Calculated properties

- Mg4RhAu in C2/m: DFT-r2SCAN E_above_hull 37 meV per atom, cohesive energy 3.05 eV/atom, density of states at the Fermi energy 0.30 per eV per atom, Sommerfeld constant without mass enhancement 4.32 mJ/(mol K²), density 6.17 g/cm³, formation energy with SOC -0.437 eV/atom
- CuCo3Al2 in P4/mmm: PBEsol+DMFT Sommerfeld coefficient γ 17.598 mJ/(mol K²)
- Rh2CrSb in I4/mmm: DFT-r2SCAN E_above_hull 0.0 meV per atom, cohesive energy 4.59 eV/atom, density of states at the Fermi energy 0.56 per eV per atom, Sommerfeld constant without mass enhancement 5.24 mJ/(mol K²), density 10.34 g/cm³, formation energy with SOC -0.356 eV/atom
- TiW in P4/mmm: PBEsol+DMFT Sommerfeld coefficient γ 9.584 mJ/(mol K²)
- AgMnF4 in P21/c: r2SCAN+U heat capacity at 50 K and constant volume 37.2 J/(mol K), heat capacity at 100 K and constant volume 73.8 J/(mol K), heat capacity at 200 K and constant volume 112.8 J/(mol K), heat capacity at 298 K and constant volume 129.0 J/(mol K), heat capacity at 600 K and constant volume 144.0 J/(mol K), heat capacity at 1000 K and constant volume 147.6 J/(mol K)
- CaScMgPt2 in I-4m2: DFT-r2SCAN E_above_hull 75 meV per atom, cohesive energy 4.81 eV/atom, density of states at the Fermi energy 0.41 per eV per atom, Sommerfeld constant without mass enhancement 4.85 mJ/(mol K²), density 7.76 g/cm³, formation energy with SOC -0.949 eV/atom
- CoRhZnAl in F-43m: DFT-r2SCAN E_above_hull 86 meV per atom, cohesive energy 4.33 eV/atom, density of states at the Fermi energy 0.25 per eV per atom, Sommerfeld constant without mass enhancement 2.36 mJ/(mol K²), density 8.36 g/cm³
- Co2AuCu2In in P3m1, at 4 GPa: PBEsol+DMFT Sommerfeld coefficient γ 44.100 mJ/(mol K²)
- BaAgSn2Se6 in C2/c: r2SCAN+rVV10 E_above_hull 100 meV per atom, cohesive energy 3.55 eV/atom, density of states at the Fermi energy 0.30 per eV per atom, Sommerfeld constant without mass enhancement 7.0 mJ/(mol K²), density 5.43 g/cm³, formation energy with SOC -0.698 eV/atom
- G-phase MnAl12, -0.75% uniaxial strain along [111]: PBEsol+DMFT Sommerfeld coefficient γ 7.51 mJ/(mol K²)
- MoIr in Pm-3m: PBEsol+DMFT Sommerfeld coefficient γ 10.936 mJ/(mol K²)
- PtCuZnGa in F-43m: DFT-r2SCAN E_above_hull 60 meV per atom, cohesive energy 3.85 eV/atom, density of states at the Fermi energy 0.27 per eV per atom, Sommerfeld constant without mass enhancement 2.52 mJ/(mol K²), density 11.91 g/cm³, formation energy with SOC -0.362 eV/atom